{"compound": "ordered Ga0.5Al0.5Se0.5S0.5", "space_group": "#156", "method": "r²SCAN+rVV10", "slope of Eg versus pressure [meV/GPa]": -226, "calculated ∂Eg/∂(ln V) [eV]": 5.86, "calculated volume deformation potential of the minimum direct band gap [eV]": 1.45, "bulk modulus (K) [GPa]": 25.9}
{"compound": "CsNaZn2P2", "space_group": "P-3m1", "method": "r²SCAN", "slope of Eg versus pressure [meV/GPa]": -4.0, "calculated ∂Eg/∂(ln V) [eV]": 0.15, "calculated volume deformation potential of the minimum direct band gap [eV]": -3.78, "bulk modulus (K) [GPa]": 37.1}
{"compound": "lithium cobalt oxide (LiCo2O4)", "space_group": "#10", "method": "r²SCAN+U", "slope of Eg versus pressure [meV/GPa]": -20.3, "calculated ∂Eg/∂(ln V) [eV]": 1.74, "calculated volume deformation potential of the minimum direct band gap [eV]": 1.40, "volume dependence of the magnetic moment, ∂ln m/∂ln V": 1.12, "bulk modulus (K) [GPa]": 85.7}
{"compound": "barium tin telluride (BaSn2Te3)", "space_group": "#15", "method": "r²SCAN+rVV10", "slope of Eg versus pressure [meV/GPa]": -139, "calculated ∂Eg/∂(ln V) [eV]": 4.10, "calculated volume deformation potential of the minimum direct band gap [eV]": 3.90, "bulk modulus (K) [GPa]": 29.5}
{"compound": "Mn3O4F2", "space_group": "#14", "method": "r²SCAN+U", "slope of Eg versus pressure [meV/GPa]": 1.0, "calculated ∂Eg/∂(ln V) [eV]": -0.15, "calculated volume deformation potential of the minimum direct band gap [eV]": -0.91, "volume dependence of the magnetic moment, ∂ln m/∂ln V": 0.28, "bulk modulus (K) [GPa]": 147}
{"compound": "Rb2CdP2O7", "space_group": "#14", "method": "r²SCAN", "slope of Eg versus pressure [meV/GPa]": 83.0, "calculated ∂Eg/∂(ln V) [eV]": -2.82, "calculated volume deformation potential of the minimum direct band gap [eV]": -3.22, "bulk modulus (K) [GPa]": 34.0}
{"compound": "MnGe2F6", "space_group": "C2/c", "method": "r²SCAN+U", "slope of Eg versus pressure [meV/GPa]": 19.8, "calculated ∂Eg/∂(ln V) [eV]": -0.22, "calculated volume deformation potential of the minimum direct band gap [eV]": 1.48, "volume dependence of the magnetic moment, ∂ln m/∂ln V": 0.00, "bulk modulus (K) [GPa]": 11.1}
{"compound": "barium yttrium oxide (Ba3Y2O6)", "space_group": "#55", "method": "r²SCAN", "slope of Eg versus pressure [meV/GPa]": -17.5, "calculated ∂Eg/∂(ln V) [eV]": 1.41, "calculated volume deformation potential of the minimum direct band gap [eV]": 1.08, "bulk modulus (K) [GPa]": 80.4}